According to r2SCAN with HSE06 band edges, Ti on Nb's site in Li8TaNb7O24 (space group R3) (site 9b at 0.17 0.83 0.11) (remark: further charges may be stable) has a no-phonon line energy for electron trapping by the defect in charge state 0 of 3.95 eV, a relaxation energy for electron capture in charge state 0 of 1.25 eV, a mean phonon energy ħω for electron capture at q = 0 of 60 meV, a lower bound on the Huang–Rhys factor S for electron capture in charge state 0 of 20.9 and a peak emission energy Eem for electron capture at charge 0 (if radiative) of 2.71 eV.